DFT results

Within evGW0 from r²SCAN, Mg6NbO8 in #65 is found to have a minimum direct band gap (evGW0) of 3.11 eV.